Simulation summary

Crystal & Symmetry & Case & Theory & Theoretical band gap [eV] \\
\hline
HfVSn2S8 & P3m1 & spins alternating (0001) planes & rVV10 & 0.00 \\